Simulation summary

crystal & symmetry & case & theory & remark & result & measured \\
\hline
Hf2TiN2 & R-3m & +2.25% shear strain between [0001] and [1-100] & HSE03+SOC & doubtful: the average over energy may be far from the value at the Fermi level itself, and can even change the other way & mean density of states in a window of roughly ±0.2 eV centred on E$_F$ 0.305 states/eV per atom & - \\
Y4Pd3Si & Pmm2 & - & r2SCAN+rVV10 & - & B$_0$ 91 GPa & - \\
fluorite-type NiSi$_2$(111)/orthorhombic CaCl$_2$(010) & - & - & r2SCAN+rVV10 & - & shortest distance across the interface 2.17 Å; interface dipole (ID) -0.388 eV & - \\
ZnMgCa & I4mm & - & PET-OMat-S (machine-learned potential) & - & frequency of the lowest Γ-point optical mode (negative values denote imaginary frequencies) 131.0 cm⁻¹ & - \\
AlMg$_2$Ca$_3$ & P4/mmm & - & r2SCAN meta-GGA & - & color coordinate L* 82; CIELAB a* (+ red, − green) -3; b* 5; CIELAB chroma 5 & - \\
HfCuAu2 & Pmmn & - & r2SCAN meta-GGA & - & mean net atomic charge of Hf from Bader analysis 1.89 e; mean net atomic charge of Cu from Bader analysis 0.00 e; mean net atomic charge of Au from Bader analysis -0.94 e & - \\
CaAs$_2$ & I4$_1$22 & (321) face & r2SCAN meta-GGA & - & specific surface energy 0.39 J/m2 & - \\
CeCs$_2$F$_6$ & P$\bar{3}$m1 & - & r2SCAN meta-GGA & - & first-neighbor distance r(Ce–F) 2.17 Å; first-neighbor distance r(Cs–F) 3.06 Å & - \\
Ni$_2$ScSi$_2$ & I4/mmm & - & r2SCAN meta-GGA & - & imaginary part of the interband dielectric function at 0.5 eV 56; imaginary part of the interband dielectric function at 0.75 eV 45; imaginary part of the interband dielectric function at 1 eV 24; imaginary part of the interband dielectric function at 1.25 eV 17; imaginary part of the interband dielectric function at 1.5 eV 14; imaginary part of the interband dielectric function at 2 eV 9.6 & - \\
fluorite CaF$_2$ & - & started as fluorite & PET-OMAD-S (machine-learned potential) & - & isotropic aggregate V$_P$ 6.570 km s⁻¹; isotropic aggregate V$_S$ 3.651 km s⁻¹; elastic Debye temperature θ$_D$ 511.4 K & longitudinal speed of sound 6.679 km/s (295.5 K, Hill average of single-crystal constants), transverse speed of sound 3.68 km/s (273.1 K, Hill average of single-crystal constants), Debye temperature 474 K (representative value) \\
ZnTe & P4$_2$/mnm & - & HSE06 hybrid DFT & - & calculated energy gap 2.41 eV & ZnTe (phase not stated): band gap 2.25 eV (direct, mainly room-temperature values) \\
Sn$_4$AuK$_3$ & Pmmn & - & r2SCAN meta-GGA & - & rms displacement u$_{rms}$ of Sn along [100] at T = 298 K 0.175 Å; square root of the b-axis mean-square displacement of Sn at 298 K 0.165 Å; root mean square atomic displacement (Sn, ∥ c, 298 K) 0.129 Å & - \\